DFT results

DFT-r2SCAN run on hexagonal CaMg2In3 (space group No. 194) finished: magnitude of e²qQ/h at the Mg site = 4.70 MHz, highest nuclear quadrupole resonance frequency of magnesium = 1.41 MHz